When Mg₃Rh₄B₂ (No. 10) is calculated with r2SCAN (remark: metallic, and in good metals electrons carry most of the heat), the ratio of bulk to shear moduli (K/G) is 2.09, the longitudinal wave speed cL is 5.63 km/s, the transverse sound velocity is 3.04 km/s, the average speed of sound is 3.39 km/s, the Debye temperature (ΘD) is 430 K and the minimal lattice thermal conductivity (k_min) is 1.2 W/mK.
We ran r2SCAN+rVV10 on AuBiSb (No. 198) (remark: metallic, and in good metals electrons carry most of the heat) and found that its ratio of bulk to shear moduli (K/G) is 3.18, its longitudinal wave speed cL is 3.22 km/s, its transverse sound velocity is 1.51 km/s, its average speed of sound is 1.70 km/s, its Debye temperature (ΘD) is 170 K and its minimal lattice thermal conductivity (k_min) is 0.39 W/mK.
When Pd5HgP (P4/mmm) is calculated with r2SCAN (remark: metallic, and in good metals electrons carry most of the heat), the ratio of bulk to shear moduli (K/G) is 3.36, the longitudinal wave speed cL is 4.45 km/s, the transverse sound velocity is 2.05 km/s, the average speed of sound is 2.31 km/s, the Debye temperature (ΘD) is 275 K and the minimal lattice thermal conductivity (k_min) is 0.76 W/mK.
When Ir₃ZnB₂ (No. 51) is calculated with r2SCAN (remark: metallic, and in good metals electrons carry most of the heat), the ratio of bulk to shear moduli (K/G) is 2.48, the longitudinal wave speed cL is 4.95 km/s, the transverse sound velocity is 2.53 km/s, the average speed of sound is 2.84 km/s, the Debye temperature (ΘD) is 371 K and the minimal lattice thermal conductivity (k_min) is 1.1 W/mK.
We ran r2SCAN on La₂Ag₂Zn₃ (No. 12) (remark: metallic, and in good metals electrons carry most of the heat) and found that its ratio of bulk to shear moduli (K/G) is 3.13, its longitudinal wave speed cL is 3.43 km/s, its transverse sound velocity is 1.62 km/s, its average speed of sound is 1.83 km/s, its Debye temperature (ΘD) is 194 K and its minimal lattice thermal conductivity (k_min) is 0.47 W/mK.
We ran r2SCAN+rVV10 on C₈H₆N₂O₄ (No. 20) and found that its ratio of bulk to shear moduli (K/G) is 2.81, its longitudinal wave speed cL is 3.82 km/s, its transverse sound velocity is 1.88 km/s, its average speed of sound is 2.11 km/s, its Debye temperature (ΘD) is 298 K and its minimal lattice thermal conductivity (k_min) is 0.95 W/mK.
We ran r2SCAN on YAg₂Zn₉ (No. 166) (remark: metallic, and in good metals electrons carry most of the heat) and found that its ratio of bulk to shear moduli (K/G) is 2.18, its longitudinal wave speed cL is 4.34 km/s, its transverse sound velocity is 2.32 km/s, its average speed of sound is 2.59 km/s, its Debye temperature (ΘD) is 307 K and its minimal lattice thermal conductivity (k_min) is 0.79 W/mK.
When C₁₃H₁₄MnNO₃ (No. 5) is calculated with r2SCAN+rVV10, the ratio of bulk to shear moduli (K/G) is 2.18, the longitudinal wave speed cL is 3.58 km/s, the transverse sound velocity is 1.91 km/s, the average speed of sound is 2.14 km/s, the Debye temperature (ΘD) is 305 K and the minimal lattice thermal conductivity (k_min) is 0.95 W/mK.
When ZrNbAl₂ (No. 62) is calculated with r2SCAN (remark: metallic, and in good metals electrons carry most of the heat), the ratio of bulk to shear moduli (K/G) is 1.81, the longitudinal wave speed cL is 6.28 km/s, the transverse sound velocity is 3.54 km/s, the average speed of sound is 3.94 km/s, the Debye temperature (ΘD) is 444 K and the minimal lattice thermal conductivity (k_min) is 1.1 W/mK.
We ran r2SCAN on Y₂Zn₁₆In (No. 160) (remark: metallic, and in good metals electrons carry most of the heat) and found that its ratio of bulk to shear moduli (K/G) is 1.50, its longitudinal wave speed cL is 4.87 km/s, its transverse sound velocity is 2.89 km/s, its average speed of sound is 3.20 km/s, its Debye temperature (ΘD) is 379 K and its minimal lattice thermal conductivity (k_min) is 0.94 W/mK.
We ran r2SCAN on Ag₅BiSe₅ (No. 12) (remark: metallic, and in good metals electrons carry most of the heat) and found that its ratio of bulk to shear moduli (K/G) is 2.43, its longitudinal wave speed cL is 3.10 km/s, its transverse sound velocity is 1.60 km/s, its average speed of sound is 1.79 km/s, its Debye temperature (ΘD) is 186 K and its minimal lattice thermal conductivity (k_min) is 0.43 W/mK.
When LiRhF₆ (No. 148) is calculated with r2SCAN, the ratio of bulk to shear moduli (K/G) is 1.19, the longitudinal wave speed cL is 3.47 km/s, the transverse sound velocity is 2.18 km/s, the average speed of sound is 2.40 km/s, the Debye temperature (ΘD) is 313 K and the minimal lattice thermal conductivity (k_min) is 0.83 W/mK.